DFT results

* SrFeGe2 in P21/m: r²SCAN electric field gradient (EFG) Vzz at strontium nuclei 1.41 ×10²¹ V/m², η of the EFG at Sr 0.83, magnitude of the Sr quadrupole coupling constant 10.4 MHz, max. NQR freq. (Sr) 1.63 MHz, electric field gradient (EFG) Vzz at iron nuclei -5.45 ×10²¹ V/m², η of the EFG at Fe 0.10